- Bi3InSe6 (No. 160): r²SCAN and r²SCAN+rVV10 (remark: signs depend on the cell's orientation) EO coefficient r33 -2.14 pm/V, EO coefficient r22 -1.43 pm/V, EO coefficient r51 1.25 pm/V, EO coefficient r13 -0.03 pm/V
- BaAg2SnSeS3 (No. 1): r²SCAN and r²SCAN+rVV10 (remark: signs depend on the cell's orientation) EO coefficient r62 1.83 pm/V, EO coefficient r13 1.74 pm/V, EO coefficient r31 1.50 pm/V, EO coefficient r23 -1.50 pm/V, EO coefficient r42 -0.73 pm/V, EO coefficient r51 0.60 pm/V
- ZnAl2TeSe3 (P1): r²SCAN and r²SCAN+rVV10 (remark: signs depend on the cell's orientation) EO coefficient r31 -0.37 pm/V, EO coefficient r51 0.36 pm/V, EO coefficient r42 -0.35 pm/V, EO coefficient r33 -0.28 pm/V, EO coefficient r22 -0.12 pm/V, EO coefficient r62 -0.09 pm/V
- Ca2Si5N8 (No. 9): r2SCAN (remark: signs depend on the cell's orientation) EO coefficient r31 -0.15 pm/V, EO coefficient r53 0.06 pm/V, EO coefficient r21 0.05 pm/V, EO coefficient r51 0.03 pm/V
- TlCd(NO2)3 (R3): r2SCAN (remark: signs depend on the cell's orientation) EO coefficient r33 3.44 pm/V, EO coefficient r11 3.16 pm/V, EO coefficient r13 2.15 pm/V, EO coefficient r51 1.88 pm/V, EO coefficient r41 1.57 pm/V, EO coefficient r22 -0.87 pm/V
- ZnIn2Te4 (I-42m): r²SCAN and r²SCAN+rVV10 (remark: signs depend on the cell's orientation) EO coefficient r41 5.97 pm/V, EO coefficient r63 4.78 pm/V
- SrHfGe2O7 (No. 5): r2SCAN (remark: signs depend on the cell's orientation) EO coefficient r63 0.36 pm/V, EO coefficient r12 -0.32 pm/V
- ZnBe3O4 (I-42m): r2SCAN (remark: signs depend on the cell's orientation) EO coefficient r41 -0.89 pm/V, EO coefficient r63 -0.85 pm/V